First-principles data

According to r²SCAN, CaO₆PV (space group P2₁/c) has a field gradient Vzz (Ca) of 2.23 ×10²¹ V/m², a field gradient's asymmetry (Ca) of 0.82, a quadrupole coupling size (Ca) of 2.20 MHz, a highest NQR line (Ca) of 0.438 MHz, a field gradient Vzz (V) of -7.08 ×10²¹ V/m² and a field gradient's asymmetry (V) of 0.62.
According to r²SCAN, Cu₄LaMgSc₂ (space group R-3m) has a field gradient Vzz (La) of -7.87 ×10²¹ V/m², a field gradient's asymmetry (La) of 0.00, a quadrupole coupling size (La) of 39.2 MHz, a highest NQR line (La) of 8.40 MHz, a field gradient Vzz (Sc) of 4.98 ×10²¹ V/m² and a field gradient's asymmetry (Sc) of 0.00.
At the r²SCAN level, GaLa₂Ni₃ (space group P6₃/mmc) shows a field gradient Vzz (La) of -8.48 ×10²¹ V/m², a field gradient's asymmetry (La) of 0.00, a quadrupole coupling size (La) of 42.2 MHz, a highest NQR line (La) of 9.05 MHz, a field gradient Vzz (Ga) of 8.85 ×10²¹ V/m² and a field gradient's asymmetry (Ga) of 0.00.
According to r²SCAN, Co₂PdPt₆ (space group C2/m) has a field gradient Vzz (Co) of -1.82 ×10²¹ V/m², a quadrupole coupling size (Co) of 18.5 MHz, a highest NQR line (Co) of 3.89 MHz, a field gradient Vzz (Pd) of -3.11 ×10²¹ V/m² and a field gradient's asymmetry (Pd) of 0.53.